Computed values

Ta<sub>6</sub>MnFe<sub>5</sub> in Immm | DFT-r2SCAN | total moment μ<sub>tot</sub> 4.86 μB per formula unit
Mn<sub>2</sub>PI in Cm | PBE+U | total moment μ<sub>tot</sub> 0.00 μB per formula unit
BaSnRuO<sub>5</sub> in R3m | DFT-r2SCAN | total moment μ<sub>tot</sub> 0.00 μB per formula unit
Li<sub>3</sub>V<sub>2</sub>(PO<sub>4</sub>)<sub>3</sub> in P2<sub>1</sub>/c | r2SCAN+U | total moment μ<sub>tot</sub> 4.0 μB per formula unit
YBi<sub>3</sub>O<sub>6</sub> in I-42m | DFT-r2SCAN | total moment μ<sub>tot</sub> 0.00 μB per formula unit
MnCu<sub>2</sub>Zn in Pmn2<sub>1</sub> | DFT-r2SCAN | total moment μ<sub>tot</sub> 0.00 μB per formula unit
CoFeCaSi2 in I-4m2 | DFT-r2SCAN | total moment μ<sub>tot</sub> 0.00 μB per formula unit
NaIn2CrCl6 in P21/c | r2SCAN+U+rVV10 | total moment μ<sub>tot</sub> 0.00 μB per formula unit
Ti<sub>4</sub>In<sub>2</sub>C<sub>3</sub> in P-3m1 | DFT-r2SCAN | total moment μ<sub>tot</sub> 0.00 μB per formula unit
CuPdPt2O4 in P2/m | r2SCAN+U | total moment μ<sub>tot</sub> 0.00 μB per formula unit
MgAs2O6 in C2/c | DFT-HSE06 | total moment μ<sub>tot</sub> 0.00 μB per formula unit
Zr<sub>4</sub>GeSb<sub>7</sub> in Pm | DFT-r2SCAN | total moment μ<sub>tot</sub> 0.00 μB per formula unit
Ti<sub>3</sub>Pd<sub>2</sub> in P4/mmm | DFT-r2SCAN | total moment μ<sub>tot</sub> 1.11 μB per formula unit
KPt4CdB2 in I-42m | DFT-r2SCAN | total moment μ<sub>tot</sub> 0.00 μB per formula unit
Yb2P in R-3m | DFT-r2SCAN (remark: the magnetic order is undecided) | total moment μ<sub>tot</sub> 1.0 μB per formula unit
Ti3RhMnCo in I4/mmm | MGGAC (remark: another spin order may be lower) | total moment μ<sub>tot</sub> 0.99 μB per formula unit
Cu<sub>2</sub>ZnSiO<sub>4</sub> in P-3m1 | DFT-r2SCAN | total moment μ<sub>tot</sub> 0.36 μB per formula unit
monoclinic Li2ZrO3 in C2/c | r2SCAN0 | total moment μ<sub>tot</sub> 0.00 μB per formula unit
S<sub>4</sub>N<sub>2</sub> in P4<sub>2</sub>nm | r2SCAN+rVV10 | total moment μ<sub>tot</sub> 0.00 μB per formula unit
Si3(NH3)H3NBr6 in Cm | r2SCAN+D4 | total moment μ<sub>tot</sub> 0.00 μB per formula unit
Tb<sub>2</sub>TaB<sub>6</sub> in P6/mmm | DFT-PBE (remark: 4f moments left out) | total moment μ<sub>tot</sub> 0.00 μB per formula unit
monoclinic NaNiO<sub>2</sub> | r2SCAN+U | total moment μ<sub>tot</sub> 0.00 μB per formula unit
Rb7Ce3GdMnS12 in C2 | r2SCAN+rVV10 (remark: the magnetic order is undecided) | total moment μ<sub>tot</sub> 12.0 μB per formula unit
Co<sub>2</sub>(AsO<sub>4</sub>)(OH) in Cc | r2SCAN+U | total moment μ<sub>tot</sub> 0.00 μB per formula unit